Compound  Functional  Interface energy [J m-2]
ScRh3 on diamond(001)  r2SCAN meta-GGA  3.75
Ni2Ga3 on In2AsP(001)  r2SCAN meta-GGA  1.09
Hf5Si3/Si(001) interface, with Ir segregated at the interface  r2SCAN meta-GGA  0.59
NiAs2/3C-SiC(001) interface  r2SCAN meta-GGA  1.57
Er2Pt on α-Ga2O3(0001)  r2SCAN meta-GGA  -5.81
NbGe2 on ZnO(000-1)  r2SCAN meta-GGA  1.70
AuSn/AlN(0001) interface  r2SCAN meta-GGA  1.74
TaNi3/CdTe(001) interface  r2SCAN meta-GGA  1.24
Cd/CdTe(001) interface  r2SCAN meta-GGA  0.45
BeCu/SiGe(001) interface  r2SCAN meta-GGA  1.21
Zr2Si/Si(001) interface, with Ca segregated at the interface  r2SCAN meta-GGA  0.47
Ca5Sb3/CdSe(0001) interface  r2SCAN meta-GGA  -1.63
Rh on Ga2AsP(001)  r2SCAN meta-GGA  -0.46
BaSi on Si(001), with segregated Er  r2SCAN meta-GGA  0.17
TaNi2Ga/4H-SiC(000-1) interface  r2SCAN meta-GGA  1.62
PdSn3 on GaN(0001)  r2SCAN meta-GGA  1.33